Computed values

Crystal; Symmetry; Method; Theoretical band gap E_g [eV]; measured
cubic rubidium hexafluorogermanate; -; DD-r2SCANH with spin-orbit coupling; 13.07; -
orthorhombic HfTiO4 (hafnium titanate); Pnc2; vdW-DF-cx; 3.21; HfTiO4 (orthorhombic, Pbcn): optical gap 3.42 eV (film, annealed, indirect allowed transition, XPS Hf:Ti 0.38:0.62, optical absorption)